Calculated properties

V4Os3Si [Im-3m, no. 229] was studied in DFT (r2SCAN), where its maximum local magnetic moment equals 1.14 Bohr magnetons, its saturation magnetization equals 0.53 T, its Fermi-level spin polarization magnitude equals 35 % and its energy of the lowest non-ferromagnetic order relative to the ferromagnetic state equals 51 meV per magnetic atom. BiMnSe2Br [C2/m] was studied in r²SCAN+rVV10, where its maximum local magnetic moment equals 4.42 Bohr magnetons, its saturation magnetization equals 0.00 T and its energy of the lowest non-ferromagnetic order relative to the ferromagnetic state equals -26 meV per magnetic atom. KNaMnI4 [I-4, no. 82] was studied in DFT (r2SCAN), where its maximum local magnetic moment equals 4.45 Bohr magnetons, its saturation magnetization equals 0.16 T and its energy of the lowest non-ferromagnetic order relative to the ferromagnetic state equals 0.0 meV per magnetic atom. Within r²SCAN+U, Ca4FeO5 [R-3m, no. 166] is found to have a maximum local magnetic moment of 3.56 Bohr magnetons. CuFeO(AsO4) [C2/c, no. 15] was studied in r²SCANh, where its maximum local magnetic moment equals 4.01 Bohr magnetons, its saturation magnetization equals 0.00 T and its energy of the lowest non-ferromagnetic order relative to the ferromagnetic state equals -48 meV per magnetic atom. Within r²SCAN+U, LuNiO3 [P-1] is found to have a maximum local magnetic moment of 1.14 Bohr magnetons and a Fermi-level spin polarization magnitude of 100 %. In the lab, LuNiO3 (monoclinic P21/n, P21/c) shows an ordered moment of 0.7 μB (for Ni, smaller-moment Ni site, charge-ordered). ThUPdPt5 [P4/mmm, no. 123] was studied in r²SCAN+rVV10 (remark: the magnetic order is undecided), where its maximum local magnetic moment equals 2.06 Bohr magnetons, its saturation magnetization equals 0.19 T and its Fermi-level spin polarization magnitude equals 88 %. Mo2MnBe3 [P63/mmc] was studied in DFT (r2SCAN), where its maximum local magnetic moment equals 2.97 Bohr magnetons, its saturation magnetization equals 0.00 T, its Fermi-level spin polarization magnitude equals 0.0 % and its energy of the lowest non-ferromagnetic order relative to the ferromagnetic state equals -41 meV per magnetic atom. Within r²SCAN+U, CsMo2O2(PO4)(P2O7) [P2/c, no. 13] is found to have a maximum local magnetic moment of 0.43 Bohr magnetons, a saturation magnetization of 0.00 T and an energy of the lowest non-ferromagnetic order relative to the ferromagnetic state of -5 meV per magnetic atom. Within r²SCAN+U, SrNdFeO4 [I4mm] (remark: 4f moments left out) is found to have a maximum local magnetic moment of 3.85 Bohr magnetons, a saturation magnetization of 0.00 T and an energy of the lowest non-ferromagnetic order relative to the ferromagnetic state of -237 meV per magnetic atom. MgMn2Te3 [P4/nmm] was studied in r²SCAN+rVV10, where its maximum local magnetic moment equals 4.26 Bohr magnetons, its saturation magnetization equals 0.00 T and its energy of the lowest non-ferromagnetic order relative to the ferromagnetic state equals -300 meV per magnetic atom. BeV2O2F2 [I41md, no. 109] was studied in r²SCAN+U, where its maximum local magnetic moment equals 2.08 Bohr magnetons, its saturation magnetization equals 0.00 T and its energy of the lowest non-ferromagnetic order relative to the ferromagnetic state equals -298.3 meV per magnetic atom. CoRh8 [I4/mmm, no. 139] was studied in DFT (r2SCAN), where its maximum local magnetic moment equals 2.15 Bohr magnetons, its saturation magnetization equals 0.00 T, its Fermi-level spin polarization magnitude equals 0.0 % and its energy of the lowest non-ferromagnetic order relative to the ferromagnetic state equals -55 meV per magnetic atom. LaCo6 [C2/m] was studied in DFT-PBE, where its maximum local magnetic moment equals 1.63 Bohr magnetons, its saturation magnetization equals 0.90 T, its Fermi-level spin polarization magnitude equals 53 % and its energy of the lowest non-ferromagnetic order relative to the ferromagnetic state equals 15 meV per magnetic atom. BaP [Fm-3m, no. 225] was studied in r²SCAN+rVV10, where its maximum local magnetic moment equals 0.73 Bohr magnetons, its saturation magnetization equals 0.16 T, its Fermi-level spin polarization magnitude equals 95 % and its energy of the lowest non-ferromagnetic order relative to the ferromagnetic state equals 6 meV per magnetic atom. Within DFT (r2SCAN), ZrCrP [P4/nmm, no. 129] is found to have a maximum local magnetic moment of 2.51 Bohr magnetons, a saturation magnetization of 0.00 T, a Fermi-level spin polarization magnitude of 0.0 % and an energy of the lowest non-ferromagnetic order relative to the ferromagnetic state of -285 meV per magnetic atom. NiFeBO4 [Pnma, no. 62] was studied in DFT (r2SCAN), where its maximum local magnetic moment equals 3.83 Bohr magnetons, its saturation magnetization equals 0.00 T and its energy of the lowest non-ferromagnetic order relative to the ferromagnetic state equals -111 meV per magnetic atom. Within DFT-PBE, TbNiH3 [Cmcm, no. 63] (remark: 4f moments left out) is found to have a maximum local magnetic moment of 0.32 Bohr magnetons, a saturation magnetization of 0.10 T, a Fermi-level spin polarization magnitude of 38 % and an energy of the lowest non-ferromagnetic order relative to the ferromagnetic state of 0.0 meV per magnetic atom. FeOCl [Pmmn, no. 59] was studied in r²SCAN+U+rVV10, where its maximum local magnetic moment equals 3.89 Bohr magnetons, its saturation magnetization equals 0.00 T and its energy of the lowest non-ferromagnetic order relative to the ferromagnetic state equals -112 meV per magnetic atom. Within DFT (r2SCAN), MgIrO4 [I41md, no. 109] is found to have a maximum local magnetic moment of 0.85 Bohr magnetons, a saturation magnetization of 0.00 T, a Fermi-level spin polarization magnitude of 0.0 % and an energy of the lowest non-ferromagnetic order relative to the ferromagnetic state of -129.3 meV per magnetic atom. Within DFT (r2SCAN), AcTiO3 [Pm-3m, no. 221] is found to have a maximum local magnetic moment of 0.33 Bohr magnetons, a saturation magnetization of 0.00 T, a Fermi-level spin polarization magnitude of 0.0 % and an energy of the lowest non-ferromagnetic order relative to the ferromagnetic state of -8 meV per magnetic atom. LiMn2ReO6 [R3, no. 146] was studied in PBE+U, where its maximum local magnetic moment equals 4.11 Bohr magnetons, its saturation magnetization equals 0.00 T and its energy of the lowest non-ferromagnetic order relative to the ferromagnetic state equals -35 meV per magnetic atom. Within DFT-PBE, BaGdCuSe3 [Cmcm, no. 63] is found to have a maximum local magnetic moment of 6.88 Bohr magnetons, a saturation magnetization of 0.00 T and an energy of the lowest non-ferromagnetic order relative to the ferromagnetic state of -4 meV per magnetic atom. Within r²SCAN+rVV10, Cs2RbMnCl6 [P-1, no. 2] (remark: the magnetic order is undecided) is found to have a maximum local magnetic moment of 3.63 Bohr magnetons, a saturation magnetization of 0.15 T and an energy of the lowest non-ferromagnetic order relative to the ferromagnetic state of 0.0 meV per magnetic atom.